DFT results

nickel platinum silicide NiPt6Si (P4/mmm, no. 123)
functional: MACE-MPA-0 (machine-learned potential)
cell volume (8 atoms): 117.3 Å³

gallium aluminum antimonide Ga3AlSb4 (P-4m2, no. 115)
functional: PET-OMat-S (machine-learned potential)
cell volume: 240.5 Å³
number of formula units Z: 1

diamond cubic elemental silicon
functional: BLYP
cell volume (8 atoms): 173.4 Å³
volume per atom: 21.67 Å³

Ta7Nb5Cr4 intermetallic (P-43m, no. 215)
functional: r2SCAN meta-GGA
cell volume: 260.7 Å³
number of formula units Z: 1

Bi4Se3Te3 (R3m, no. 160)
functional: r2SCAN+rVV10
cell volume (hexagonal axes): 959.1 Å³
number of formula units Z: 3

ReB2-type tungsten diboride (P63/mmc, no. 194)
functional: r2SCAN meta-GGA
cell volume: 57.18 Å³
number of formula units Z: 2
volume per atom: 9.530 Å³

cobalt palladium nitride Co5Pd3N2 (I4/mmm, no. 139)
functional: GGA-PBE
cell volume (20 atoms): 230.5 Å³

bismuth indium telluride Bi3InTe6 (Cmc21, no. 36)
functional: r2SCAN meta-GGA
cell volume: 1460 Å³
number of formula units Z: 4